formula, space group, functional, remark, result
La2Ni2Si (lanthanum nickel silicide), Immm, r2SCAN meta-GGA, -, elongation of the Wulff shape 1.07; degree of flatness of the equilibrium particle shape 1.21; dominant facet family's share of the equilibrium crystal shape (ECS) area 25 %; weighted surface energy of the Wulff shape 0.99 J/m^2; E_f of a 5 nm nanoparticle -0.377 eV per atom; sphericity (Wulff construction) 0.95
HgSbAs, R3m, r²SCAN+rVV10, with most of the surface rearranged, elongation of the Wulff shape 1; degree of flatness of the equilibrium particle shape 1.647; dominant facet family's share of the equilibrium crystal shape (ECS) area 34 %; weighted surface energy of the Wulff shape 0.34 J/m^2; E_f of a 5 nm nanoparticle 0.150 eV per atom
Fe8Co2Ge (iron cobalt germanide), C2/m, r2SCAN meta-GGA, -, elongation of the Wulff shape 1.08; degree of flatness of the equilibrium particle shape 1.02; weighted surface energy of the Wulff shape 2.215 J/m^2; E_f of a 5 nm nanoparticle 0.137 eV per atom; sphericity (Wulff construction) 0.95
MgZn3Se4, I-42m, r²SCAN+rVV10, -, elongation of the Wulff shape 1; degree of flatness of the equilibrium particle shape 1.02; dominant facet family's share of the equilibrium crystal shape (ECS) area 66 %; weighted surface energy of the Wulff shape 0.57 J/m^2; E_f of a 5 nm nanoparticle -0.863 eV per atom; sphericity (Wulff construction) 0.91
CrWO4 (chromium tungsten oxide), Cmmm, r2SCAN meta-GGA, -, elongation of the Wulff shape 1.3; degree of flatness of the equilibrium particle shape 1.08; dominant facet family's share of the equilibrium crystal shape (ECS) area 42 %; weighted surface energy of the Wulff shape 1.15 J/m^2; E_f of a 5 nm nanoparticle -2.207 eV per atom; sphericity (Wulff construction) 0.91
CoB, Pnma, r²SCAN+rVV10, -, elongation of the Wulff shape 1.11; degree of flatness of the equilibrium particle shape 1.09; dominant facet family's share of the equilibrium crystal shape (ECS) area 28 %; weighted surface energy of the Wulff shape 3.192 J/m^2; E_f of a 5 nm nanoparticle -0.110 eV per atom; sphericity (Wulff construction) 0.94
Er2PCl2, P-3m1, r²SCAN+D4, -, elongation of the Wulff shape 1; degree of flatness of the equilibrium particle shape 8.56; dominant facet family's share of the equilibrium crystal shape (ECS) area 81 %; weighted surface energy of the Wulff shape 0.21 J/m^2; sphericity (Wulff construction) 0.48
Tb5BS4, I4/m, r²SCAN+rVV10, -, elongation of the Wulff shape 1; degree of flatness of the equilibrium particle shape 1.01; dominant facet family's share of the equilibrium crystal shape (ECS) area 44 %; weighted surface energy of the Wulff shape 1.03 J/m^2; E_f of a 5 nm nanoparticle -1.844 eV per atom; sphericity (Wulff construction) 0.85
Nb5Mo4 intermetallic, I4/mmm, r2SCAN meta-GGA, -, elongation of the Wulff shape 1.01; degree of flatness of the equilibrium particle shape 1; weighted surface energy of the Wulff shape 2.74 J/m^2; E_f of a 5 nm nanoparticle 0.250 eV per atom; sphericity (Wulff construction) 0.96
K2BaBi3O9 (potassium barium bismuth oxide), P-3m1, r2SCAN meta-GGA, with most of the surface rearranged, elongation of the Wulff shape 1; degree of flatness of the equilibrium particle shape 1.04; dominant facet family's share of the equilibrium crystal shape (ECS) area 70 %; weighted surface energy of the Wulff shape 0.80 J/m^2; E_f of a 5 nm nanoparticle -1.429 eV per atom; sphericity (Wulff construction) 0.88
NaPt2Se3 (sodium platinum selenide), P-3m1, r²SCAN+rVV10, -, elongation of the Wulff shape 1; degree of flatness of the equilibrium particle shape 3.38; dominant facet family's share of the equilibrium crystal shape (ECS) area 59 %; weighted surface energy of the Wulff shape 0.558 J/m^2; E_f of a 5 nm nanoparticle -0.512 eV per atom; sphericity (Wulff construction) 0.73